formula  symmetry  method  remark  result
BiPd<sub>5</sub>Zn  No. 123  r²SCAN  -  cell volume V (Z = 1) 119.9 Å³
Br<sub>6</sub>Cs<sub>2</sub>RbW  No. 225  r²SCAN+D3(BJ)  -  cell volume V (Z = 4) 1489 Å³
PdRh3  P4/mmm  PET-OMat-S (machine-learned potential)  -  cell volume V (4 atoms) 57.40 Å³
C<sub>3</sub>Hf<sub>4</sub>N  No. 166  PET-OMat-S (machine-learned potential)  -  cell volume V (hexagonal axes, 24 atoms) 296.1 Å³
AsMgNa  No. 129  LDA  -  cell volume V (Z = 2) 130.8 Å³
C<sub>5</sub>H<sub>4</sub>N<sub>2</sub>O<sub>3</sub>S<sub>2</sub>  No. 2  r²SCAN+D3(BJ)-ATM  -  cell volume V 348.6 Å³; number of atoms in the cell 32
Al<sub>2</sub>C<sub>2</sub>CrTi<sub>3</sub>  No. 156  BEEF-vdW  -  cell volume V 105.2 Å³; number of formula units Z 1
C<sub>3</sub>Ge<sub>5</sub>  No. 215  GFN1-xTB (tight binding)  -  cell volume V (Z = 1) 122.5 Å³
Cr<sub>3</sub>Pd<sub>2</sub>  No. 139  MACE-MPA-0 (machine-learned potential)  doubtful: it relaxed to a cell whose proportions differ from the given one's by over 8%  cell volume V 137.2 Å³; number of formula units Z 2; volume per atom 13.72 Å³
pseudo-hollandite Cr<sub>5</sub>Se<sub>8</sub>Tl  -  revPBE  -  cell volume V (Z = 2) 630.3 Å³
Ag<sub>4</sub>Au<sub>5</sub>Pd  No. 65  GGA-PBEsol  -  cell volume V 330.9 Å³; number of formula units Z 2
NiSi<sub>2</sub>Zr  No. 129  PET-OMAD-S (machine-learned potential)  -  cell volume V (Z = 2) 118.8 Å³; volume per atom 14.85 Å³
CoGe<sub>2</sub>IrTa<sub>2</sub>  No. 35  MACE-MPA-0 (machine-learned potential)  -  cell volume V (24 atoms) 419.6 Å³; volume per atom 17.48 Å³
La<sub>3</sub>O<sub>2</sub>S  No. 164  GGA-PBEsol  -  cell volume V (6 atoms) 113.6 Å³; volume per atom 18.94 Å³
BaSrTi2O6  Amm2  GGA-PBEsol  -  cell volume V (20 atoms) 246.3 Å³
GeS<sub>7</sub>Sb<sub>2</sub>  No. 2  r²SCAN+rVV10  -  cell volume V 1054 Å³; number of atoms in the cell 40; volume per atom 26.35 Å³
MgOZr<sub>3</sub>  No. 221  LDA  -  cell volume V (5 atoms) 86.58 Å³
rock-salt titanium nitride  No. 225  revTPSS  -  cell volume V (Z = 4) 76.27 Å³
BLaN<sub>2</sub>  No. 36  r²SCAN+rVV10  -  cell volume V 213.1 Å³; number of atoms in the cell 16; volume per atom 13.32 Å³
Y2FeRu3As2P2  C2  r²SCAN  -  cell volume V (Z = 2) 321.5 Å³
cesium niobate  No. 160  MACE-MPA-0 (machine-learned potential)  -  cell volume V (hexagonal axes) 239.6 Å³; number of formula units Z 3
CsLiZnS2  C2/c  mBEEF  -  cell volume V (Z = 4) 474.3 Å³; volume per atom 23.71 Å³
β-pyrochlore O<sub>6</sub>Os<sub>2</sub>Rb  -  PET-OMat-S (machine-learned potential)  -  cell volume V (Z = 8) 1078 Å³; volume per atom 14.97 Å³
CaLu<sub>2</sub>O<sub>4</sub>  No. 63  MACE-MPA-0 (machine-learned potential)  -  cell volume V (28 atoms) 375.3 Å³